First-principles data

We ran r2SCAN+rVV10 on Ba4SnTe5 in I4 and found that its shortest Sn–Te distance is 2.96 angstrom and its shortest Ba–Te distance is 3.46 angstrom.
When Fe6AlGe in Cmmm is calculated with DFT-r2SCAN, the shortest Fe–Al distance is 2.56 angstrom, the nearest-neighbour Fe–Fe distance is 2.57 angstrom and the shortest Fe–Ge distance is 2.57 angstrom.
We ran r2SCAN+U on Na3Fe(BO3)(PO4) in P21/m and found that its shortest B–O distance is 1.34 angstrom, its shortest P–O distance is 1.53 angstrom, its shortest Fe–O distance is 1.97 angstrom and its shortest Na–O distance is 2.22 angstrom.
When CuTi4N3 in P63/mmc is calculated with DFT-r2SCAN, the shortest Ti–N distance is 2.06 angstrom and the shortest Cu–Ti distance is 2.71 angstrom.